Computed values

Formula & Space group & Functional & Remark & Result & experiment \\
\hline
InGdBa$_{2}$Se$_{5}$ & No. 36 & r²SCAN+rVV10 & - & molecular-field ordering temperature 3.8 K; Weiss temperature -4.2 K & - \\
KPbCr2F9 & Pnma & r²SCAN+U & - & molecular-field ordering temperature 57 K; Weiss temperature -56 K; bandwidth of the spin-wave dispersion 9.9 meV & - \\
Ba$_{2}$V$_{3}$O$_{9}$H & No. 11 & r²SCAN+U & - & molecular-field ordering temperature 46 K; Weiss temperature -46 K; bandwidth of the spin-wave dispersion 12 meV; maximum spin wave speed c$_{max}$ 5.6 km/s & - \\
V$_{4}$O$_{7}$F$_{5}$ & No. 1 & r²SCAN+U & - & molecular-field ordering temperature 77 K; Weiss temperature -72 K; bandwidth of the spin-wave dispersion 41 meV; maximum spin wave speed c$_{max}$ 31 km/s & - \\
stibivanite (VSb2O5) & C2/c & r²SCAN+U & - & molecular-field ordering temperature 13 K; Weiss temperature -13 K; bandwidth of the spin-wave dispersion 6.5 meV; maximum spin wave speed c$_{max}$ 2.6 km/s & - \\
Ra2RuF8 & C2/m & r2SCAN meta-GGA & - & molecular-field ordering temperature 1.9 K; Weiss temperature -2.3 K; bandwidth of the spin-wave dispersion 0.54 meV; maximum spin wave speed c$_{max}$ 0.39 km/s & - \\
In$_{2}$Co$_{3}$Mg & No. 123 & r2SCAN meta-GGA & With all its spins parallel, the crystal lies 53 meV per spin above this order in r2SCAN, which is far less than in the model. So its spins don't follow the model, and none of these values can be relied on & molecular-field ordering temperature 418 K; Weiss temperature -845 K; bandwidth of the spin-wave dispersion 364 meV; maximum spin wave speed c$_{max}$ 120 km/s & - \\
Ni(C2H8N2)(C2O4) & C2/m & r²SCAN+rVV10 & - & molecular-field ordering temperature 66 K; Weiss temperature -67 K; bandwidth of the spin-wave dispersion 17 meV; maximum spin wave speed c$_{max}$ 13 km/s & - \\
CsCr3V2Se8 & C2/m & r2SCAN meta-GGA & - & molecular-field ordering temperature 774 K; Weiss temperature 371 K; bandwidth of the spin-wave dispersion 321 meV; maximum spin wave speed c$_{max}$ 7.5 km/s; minimum spin-wave velocity 3.2 km/s & - \\
MnK$_{2}$Se$_{2}$ & No. 72 & r2SCAN meta-GGA & - & molecular-field ordering temperature 682 K; Weiss temperature -702 K & - \\
NiCo$_{3}$Zr$_{2}$ & No. 166 & r2SCAN meta-GGA & - & molecular-field ordering temperature 1040 K; Weiss temperature 1040 K; bandwidth of the spin-wave dispersion 780 meV & - \\
Cr$_{4}$FeCuSe$_{4}$S$_{4}$ & No. 216 & r2SCAN meta-GGA & - & molecular-field ordering temperature 266 K & - \\
Sc5FeCu4 & P4/mmm & r2SCAN meta-GGA & - & molecular-field ordering temperature 1010 K; Weiss temperature 1010 K & - \\
MnI2 & P-3m1 & r²SCAN+U+rVV10 & - & molecular-field ordering temperature 17 K; Weiss temperature 7.6 K; bandwidth of the spin-wave dispersion 3.1 meV; maximum spin wave speed c$_{max}$ 0.52 km/s & Curie-Weiss temperature -4 K (polycrystal, magnetic susceptibility) \\
Gd$_{2}$MoO$_{12}$Se$_{3}$ & No. 2 & r2SCAN meta-GGA & - & molecular-field ordering temperature 2.3 K; Weiss temperature -1.3 K; bandwidth of the spin-wave dispersion 0.18 meV; maximum spin wave speed c$_{max}$ 0.014 km/s & - \\
PtFeTa$_{4}$ & No. 124 & r2SCAN meta-GGA & - & molecular-field ordering temperature 396 K; Weiss temperature 396 K; bandwidth of the spin-wave dispersion 475 meV & - \\
SnSc$_{4}$ & No. 74 & r2SCAN meta-GGA & - & molecular-field ordering temperature 696 K; bandwidth of the spin-wave dispersion 940 meV & - \\
C4H2CoN2O5S & P21 & r²SCAN+rVV10 & - & molecular-field ordering temperature 35 K; Weiss temperature -31 K; bandwidth of the spin-wave dispersion 2.9 meV; maximum spin wave speed c$_{max}$ 0.74 km/s; minimum spin-wave velocity 0.33 km/s & - \\
Bi$_{2}$GdO$_{4}$I & No. 123 & r2SCAN meta-GGA & - & molecular-field ordering temperature 1.3 K; Weiss temperature -3.0 K; bandwidth of the spin-wave dispersion 0.098 meV; maximum spin wave speed c$_{max}$ 0.033 km/s & - \\
Al$_{3}$AgTi$_{2}$ & No. 166 & r2SCAN meta-GGA & - & molecular-field ordering temperature 337 K; Weiss temperature 337 K; bandwidth of the spin-wave dispersion 306 meV & - \\
Fe$_{2}$WV & No. 123 & r2SCAN meta-GGA & - & molecular-field ordering temperature 1130 K; Weiss temperature -1080 K; bandwidth of the spin-wave dispersion 614 meV & - \\
TlV(SO4)2 & R-3 & r²SCAN+U & - & molecular-field ordering temperature 4.2 K; Weiss temperature 4.2 K & - \\
WGa$_{2}$MnO$_{8}$ & No. 65 & r²SCAN+U & - & molecular-field ordering temperature 17 K; Weiss temperature -18 K & - \\
CrAlLa$_{2}$O$_{6}$ & No. 12 & r²SCAN+U & - & molecular-field ordering temperature 14 K; Weiss temperature -27 K & - \\